## CdNbO₃Cl (Pnma)
r2SCAN+rVV10 results
electron DOS mass: 0.72 mₑ
m*_DOS,h: 16.96 mₑ
minimum interband spacing to the next-higher band over near-edge electron states: 0.11 eV
lightest principal electron mass: 0.54 mₑ
heaviest principal electron mass: 1.10 mₑ
magnitude of the exchange splitting of the conduction band edge: 0.00 eV